Computed values

crystal	symmetry	functional	result
Cu3AsTe4	P-43m	r²SCAN+rVV10	unit cell volume 208.9 Å³; number of formula units Z 1; volume per atom 26.11 Å³
Fe2NbC2	P-3m1	DFT-r2SCAN	unit cell volume 50.55 Å³; number of formula units Z 1
AlW3Ta4	Pmmm	EAM (force field)	unit cell volume (Z = 1) 137.5 Å³
rock-salt lanthanum antimonide	Fm-3m	DFT-PBE	unit cell volume (Z = 4) 280.7 Å³
In2AlP3	P3m1	DFT-PBEsol	unit cell volume (6 atoms) 141.9 Å³
Pd4Bi3	I4/mmm	DFT-PBEsol	unit cell volume 273.8 Å³; number of formula units Z 2
Pd3RbAs2	C2/m	DFT-r2SCAN	unit cell volume (24 atoms) 519.4 Å³
RhV3Sc2	R-3m	r²SCAN+D3(BJ)-ATM	unit cell volume (hexagonal axes, Z = 3) 290.7 Å³
In3Se2S	Cm	PBE+D3(BJ)	unit cell volume (24 atoms) 679.4 Å³
AlGaNAs	P3m1	DFT-r2SCAN	unit cell volume (Z = 1) 64.37 Å³; volume per atom 16.09 Å³
LuAcSe3	Cmcm	OFR2	unit cell volume (20 atoms) 541.5 Å³; volume per atom 27.08 Å³
L12 Ni3Fe	Pm-3m	DFT-r2SCAN	unit cell volume 43.40 Å³; number of formula units Z 1
hcp gold	P63/mmc	DFT (LDA)	unit cell volume 33.25 Å³; number of atoms in the cell 2
Cs2GeBr3Cl2I	Cm	DFT-PBEsol	unit cell volume 611.0 Å³; number of formula units Z 2; volume per atom 33.95 Å³
PbGe2Si5	P3m1	DFT-HSE06	unit cell volume 182.0 Å³; number of atoms in the cell 8; volume per atom 22.75 Å³
CoMn	Imma	DFT-r2SCAN	unit cell volume (Z = 4) 99.20 Å³; volume per atom 12.40 Å³